Simulation summary

Q: What does HSE06, as a correction to r²SCAN+rVV10 give for the (110) face of Be2PoTe in I-42d, No. 122?
A: The surface IP_HSE06 is 5.22 eV and the depth of the HSE06 conduction band edge below the vacuum level at the most stable surface is 3.01 eV.

Task: estimate the HSE06, as a correction to r²SCAN+rVV10 result for the (110) face of silver aluminum telluride in I-42d, No. 122.
Answer: surface IP_HSE06 5.64 eV and depth of the HSE06 conduction band edge below the vacuum level at the most stable surface 3.33 eV

Task: estimate the HSE06, as a correction to r²SCAN+rVV10 result for the (01-12) face of magnesium hexafluorostannate in R-3, No. 148 (against: CdTe).
Answer: surface IP_HSE06 12.58 eV and surface electron affinity χ calculated with HSE06 5.08 eV

Q: What does HSE06, as a correction to r²SCAN+rVV10 give for the (11-1) face of Ag2ZnGeTe3S in Cm, No. 8?
A: The surface IP_HSE06 is 5.27 eV and the surface electron affinity χ calculated with HSE06 is 4.67 eV.